r2SCAN+rVV10 predicts that Fm-3m Au(110) on Cmcm InVO4(112) (remark: this method failed a lab check: work of separation) has a work of separation of 1.00 J/m². r2SCAN+rVV10 predicts that Fd-3m TiW(100) [bcc (100)] on Cmcm TiSi2(010) has a work of separation of 4.14 J/m² and a shortest distance across of 2.44 Å. r2SCAN+rVV10 predicts that iron (110) [Im3̄m] on a gallium fluoride (101̄4) [R3̄c] substrate (remark: this method failed a lab check: work of separation) has a work of separation of 1.53 J/m². r2SCAN+rVV10 predicts that PdCoO₂ (0001) [R3̄m] on a dinickel silicide (001) [Pnma] substrate has a work of separation of 5.14 J/m², a shortest distance across of 2.26 Å and a contact potential of -0.444 eV. r2SCAN+rVV10 gives CoAl(110) on Al-ended AlB2(0001) (aluminium diboride structure) a work of separation of 3.45 J/m², a work of adhesion (at most twice the metal's surface energy) of 3.45 J/m², a contact angle of 73 degrees and a spacing of 1.82 Å. r2SCAN+rVV10 gives ScRh₃ (110) [Pm3̄m] on a tungsten (110) [Im3̄m] substrate a work of separation of 5.36 J/m², a shortest distance across of 2.44 Å and a contact potential of -0.530 eV. r2SCAN+rVV10 gives indium arsenide (111)A [F4̄3m] on a magnesium titanate (0001) [R3̄] substrate, lattice match 2 a work of separation of 0.942 J/m², a shortest distance across of 2.37 Å and an interface dipole of 1.00 eV. r2SCAN+rVV10 predicts that barium telluride (100) [Fm3̄m] on a ScPdSb (110) [F4̄3m] substrate has a work of separation of 0.75 J/m², a shortest distance across of 2.89 Å and an interface dipole of -1.29 eV. r2SCAN+rVV10 gives boron nitride (100) [F4̄3m] on a germanium (100) [Fd3̄m] substrate a work of separation of 1.68 J/m², a shortest distance across of 1.90 Å and an interface dipole of 1.97 eV. r2SCAN+rVV10 gives Ca₃SnO (110) [Pm3̄m] on a lanthanum oxyselenide (011̄1) [P3̄m1] substrate a work of separation of 0.803 J/m², a shortest distance across of 2.19 Å and an interface dipole of 0.0226 eV. r2SCAN+rVV10 predicts that PrMg (100) [Pm3̄m] on an yttrium monosilicide (111) [Cmcm] substrate has a work of separation of 1.63 J/m², a shortest distance across of 2.89 Å and a contact potential of -1.08 eV. r2SCAN+rVV10 gives I4/m Ta4N5(001) on Pm-3m MgAu(100) a work of separation of 1.62 J/m², a shortest distance across of 2.39 Å and a contact potential of -1.89 eV. r2SCAN+rVV10 gives copper (110) [Fm3̄m] on an iron monosilicide (110) [P2₁3] substrate (remark: this method failed a lab check: work of separation) a work of separation of 3.67 J/m². r2SCAN+rVV10 predicts that AlGa₃N₄ (010) [Cm] [wurtzite (11-20)] on a barium titanate (112̄0) [R3m] substrate has a work of separation of 1.45 J/m², a shortest distance across of 1.78 Å and an interface dipole of 1.08 eV. r2SCAN+rVV10 predicts that Ru(0001) on NbB(111) (CrB structure) has a work of separation of 5.23 J/m², a work of adhesion (at most twice the metal's surface energy) of 5.23 J/m², a contact angle of 52 degrees and a spacing of 1.72 Å. r2SCAN+rVV10 gives Im-3m Mo(110) on Pm-3m KMgH3(110) (remark: this method failed a lab check: work of separation) a work of separation of 1.80 J/m². r2SCAN+rVV10 gives P42/nmc Zn3P2(001) on Pnnm RuP2(101) a work of separation of 1.56 J/m², a shortest distance across of 2.14 Å and an interface dipole of -0.70 eV. r2SCAN+rVV10 predicts that P2/c ScNbO4(110) on Cmc21 BaZnF4(010) has a work of separation of 0.67 J/m², a shortest distance across of 2.15 Å and an interface dipole of 0.87 eV. r2SCAN+rVV10 gives tantalum (110) on top of Li-terminated lithium aluminate (101) (remark: this method failed a lab check: a work of adhesion's change between two substrates) a work of separation of 1.41 J/m², a work of adhesion (at most twice the metal's surface energy) of 1.41 J/m² and a contact angle of 120 degrees. r2SCAN+rVV10 predicts that P63/mmc PdTe(0001) on Pnnm CuSe2(010) has a work of separation of 0.66 J/m², a shortest distance across of 2.50 Å and a contact potential of -0.33 eV. r2SCAN+rVV10 gives R-3m Ba3V2O8(01-12) on I-42d CuInSe2(110), fit 2 a work of separation of 0.787 J/m², a shortest distance across of 2.04 Å and an interface dipole of -1.79 eV. r2SCAN+rVV10 gives palladium monotelluride (101̄0) [P6₃/mmc] on a cadmium chloride (0001) [R3̄m] substrate (remark: this method failed a lab check: work of separation) a work of separation of 0.213 J/m². r2SCAN+rVV10 gives Nb₅N₆ (0001) [P6₃/mcm] on a titanium aluminum carbide 312 (0001) [P6₃/mmc] substrate a work of separation of 2.22 J/m², a shortest distance across of 3.10 Å and a contact potential of -1.36 eV. r2SCAN+rVV10 gives HgCdTe₂ (100) [P4̄m2] [zincblende (110)] on a cadmium telluride (110) [F4̄3m] substrate, lattice match 2 a work of separation of 0.746 J/m², a shortest distance across of 2.82 Å and an interface dipole of -0.125 eV.